First-principles data

| formula | space group | method | remark | result |
|---|---|---|---|---|
| Ge3InKSn2 | Cmc21, no. 36 | r²SCAN | - | total magnetic moment 0.00 μB/formula unit |
| MgO4Zn3 | Pmn21, no. 31 | HSE06 | - | magnetic moment 0.00 μB per formula unit |
| FeInO5Zn2 | P63/mmc, no. 194 | PBE+U | other calculations of this phase find no net moment | total magnetic moment per formula unit 5.00 μB |
| Li4Mn3O8 | R-3m, no. 166 | PBE+U | - | net moment per formula unit 9.0 μB |